First-principles data

| Crystal | Space group | Method | Mean atomic volume [Å³/atom] |
|---|---|---|---|
| GaCo<sub>2</sub>Hf | Pm-3m, #221 | PET-OMat-S (machine-learned potential) | 13.9 |
| CuCs<sub>2</sub>Br<sub>7</sub> | I4/mmm, #139 | r2SCAN+rVV10 | 33.8 |